First-principles data

LaMnAl4 (Cmcm) by r²SCAN → Bader partial charge averaged over La sites 1.22 e, Bader partial charge averaged over Mn sites -1.40 e, Bader partial charge averaged over Al sites 0.05 e
LiBaBi (P4/nmm) by AM05 → theoretical band gap Eg 0.18 eV
ZrNbFe2AsP (Pmn21, #31) by GGA-PBEsol → E_f -0.91 eV per atom
AuS2Br (C2221, #20) by RPA@r2SCAN → E_f -0.09 eV per atom
NaPbAs (P63mc) by r2SCAN+rVV10 → slope of Eg versus pressure -81.8 meV/GPa, theoretical volume deformation potential of the band gap aV 1.91 eV, theoretical hydrostatic deformation potential of the lowest direct gap (dE/d ln V) -1.41 eV, K 23.3 GPa
Cr2(PO4)I (P21/c, #14) by r2SCAN+U → mean Bader atomic volume of chromium 12.5 Å3, mean Bader atomic volume of phosphorus 2.7 Å3, mean Bader atomic volume of oxygen 13.9 Å3, mean Bader atomic volume of iodine 40.2 Å3
Y2NiIrAl4 (Amm2) by r²SCAN → shortest Ni–Al distance 2.45 Å, shortest Ir–Al distance 2.54 Å, shortest Y–Ni distance 2.84 Å, shortest Y–Ir distance 2.87 Å
NiPd14Ga (Amm2) by r²SCAN → principal EFG component Vzz at the Ni site -3.02 ×10²¹ V/m², Ni quadrupolar asymmetry parameter ηQ 0.20, absolute value of the nuclear quadrupole coupling constant of nickel 11.8 MHz, highest NQR transition frequency for Ni 5.95 MHz, principal EFG component Vzz at the Ga site -2.93 ×10²¹ V/m², Ga quadrupolar asymmetry parameter ηQ 0.07